Task: estimate the DFT (r2SCAN) result for CsK2ScP2O8 [P-3m1] (-1.2% uniaxial strain along [11-20]) (remark: without LO-TO splitting).
Answer: highest optical phonon frequency at Γ 1160 cm⁻¹

Q: What does r²SCAN+rVV10 give for BiLa₄STe₂ [#10]?
A: The EF-referenced center of mass of the occupied S 3p partial DOS is -4.63 eV.